Computed values

lanthanum aluminium oxide (LaAlO$_3$) (space group #74) | DFT (PBEsol) | conventional cell volume (Z = 4): 216.4 Å³
Ca$_3$TiCAs$_2$ (space group #187) | r2SCAN meta-GGA | unit cell volume (7 atoms): 163.2 Å³
Ba$_2$AuAlO$_4$ (space group #123) | DFT-LDA | volume of the unit cell: 119.8 Å³ | number of atoms in the cell: 8
TmZnSn$_2$ (space group #129) | r2SCAN meta-GGA | unit cell volume: 180.2 Å³ | number of atoms in the cell: 8
Be2Cd3STe4 (space group Imm2) | r2SCAN meta-GGA | unit cell volume: 549.6 Å³ | number of atoms in the cell: 20
CoCuAl$_3$ (space group #156) | MACE-MPA-0 (machine-learned potential) | volume of the unit cell: 70.53 Å³ | number of formula units Z: 1
SmInS$_3$ (space group #62) | r2SCAN meta-GGA | unit cell volume: 422.6 Å³ | number of formula units Z: 4
Sr$_2$CoO$_3$ (space group #71) | BEEF-vdW | cell volume V (12 atoms): 179.6 Å³